Calculated properties

formula	symmetry	theory	result
La2PdZn3Ga4	P-4m2	r2SCAN meta-GGA	La 5d partial density of states at the Fermi level per eV per La atom 0.69; La 4f partial density of states at the Fermi level per eV per La atom 0.082; Pd 4d partial density of states at the Fermi level per eV per Pd atom 0.27; Zn 3d partial density of states at the Fermi level per eV per Zn atom 0.015; Ga 4s partial density of states at the Fermi level per eV per Ga atom 0.045; Ga 4p partial density of states at the Fermi level per eV per Ga atom 0.36
Mn3Pd4Ag	Pmmm	r2SCAN meta-GGA	net magnetization 0.45 T; P(E_F) 11 %
O	P41212	LC-ωPBE	max. atomic spin moment m_s 0.823 μB
Sr3RhGe3	Cmcm	r2SCAN meta-GGA	average Bader volume of Sr 20.3 Å3; average Bader volume of Rh 28.1 Å3; average Bader volume of Ge 29.0 Å3